Computed values

According to r2SCAN+SOC, 2H-NaTaS$_{2}$ has a spin splitting of the valence band of 0.00 meV, a VB spin-splitting coefficient α of 0.00 eV Å, a SOC-induced conduction-band spin splitting of 0.00 meV and a conduction-band spin-splitting coefficient α of 0.00 eV Å.
According to r2SCAN+D3(BJ), VSn$_{3}$Se$_{8}$ (P-3m1) (biaxially strained by -0.75% in the (0001) plane) has a total magnetic moment per atom of 0.09 μ_B/atom.
According to HISS, NbRu$_{4}$Al$_{3}$ (P4/mmm) has a C$_{33}$ of 471.0 GPa, a C$_{44}$ of 108.2 GPa, a ν$_{H}$ of 0.272, a v$_{L}$ (polycrystal) of 7.000 km s⁻¹, an aggregate shear-wave velocity V$_{S}$ of 3.915 km s⁻¹ and a Debye temperature (elastic) of 543.5 K.
At the r2SCAN+rVV10 level, C$_{24}$H$_{22}$CoN$_{8}$O$_{4}$S$_{2}$ (P-1) shows an electron effective mass along a direction 12° from [111] of 5.0 mₑ, a CB effective mass m$_{e}$* at 27° from the a* direction of 5.7 mₑ and an electron effective mass along a direction 13° from [1−11] of 16 mₑ.
According to GAM, Sc$_{2}$O$_{2}$Se (P-3m1) has a directional harmonic mean hole mass ⟨1/m$_{h}$*⟩⁻¹ of 0.510 mₑ, a VRH shear modulus G of 59.87 GPa, a modulus of elasticity (Hill average) of 153.1 GPa, a C$_{11}$ of 189.3 GPa and a C$_{12}$ of 73.93 GPa.
According to r²SCAN, Nb$_{6}$Mo$_{5}$Si (Immm) has a reflectance dip wavelength of 390 nm and a reflectivity at the dip wavelength of 55 %.
According to a dielectric-dependent hybrid+SOC, the junction between β-Ga$_{1.75}$Al$_{0.25}$O$_{3}$ and β-Ga$_{1.75}$In$_{0.25}$O$_{3}$, coherently strained to (−201)-oriented β-Ga$_{2}$O$_{3}$ has a band offset CBM(β-Ga1.75In0.25O3) − CBM(β-Ga1.75Al0.25O3) of -0.208 eV, a computed band gap E$_{g}$ of β-Ga1.75Al0.25O3 of 5.25 eV and a computed band gap E$_{g}$ of β-Ga1.75In0.25O3 of 4.87 eV.
At the r²SCAN level, CaAuAs (P6$_{3}$/mmc) shows an average phonon wavenumber of 121 cm^-1, a T$_{D}$ derived from the average phonon frequency of 232 K, a width of the largest phonon bandgap of 25 cm^-1, a phonon zero-point energy E$_{ZP}$ of 22.5 meV/atom and a gravimetric heat capacity at constant volume (298 K) of 0.232 J/g·K.